DFT results

Co2Ga10OsSc2 (P4/mbm) was studied in GGA-PBE, where its unit cell volume equals 470.1 Å³ and its number of formula units Z equals 2.
barium titanium sulfide (P6_3mc) was studied in r²SCAN, where its unit cell volume equals 234.2 Å³ and its number of formula units Z equals 2.
CrGd2O7Sb (Imma) was studied in r2SCAN+U, where its unit cell volume (Z = 4) equals 542.5 Å³.
AlGa2Se4Te2Tl3 (Cm) was studied in PET-OMAD-S+D3(BJ) (machine-learned potential), where its unit cell volume equals 662.3 Å³, its number of atoms in the cell equals 24 and its volume per atom equals 27.59 Å³.
rock-salt KCl (Fm-3m) was studied in PET-OMAD-S (machine-learned potential), where its unit cell volume equals 243.2 Å³ and its number of atoms in the cell equals 8.
Within GGA-PBEsol, FeGe2Nb (P4/nmm) is found to have a unit cell volume of 118.9 Å³ and a number of formula units Z of 2.
NbSbO4 (C2/c) was studied in r²SCAN, where its unit cell volume (Z = 4) equals 317.0 Å³ and its volume per atom equals 13.21 Å³.
Na2PuSe3 (C2/m) was studied in r2SCAN+rVV10, where its unit cell volume equals 612.5 Å³ and its number of formula units Z equals 4.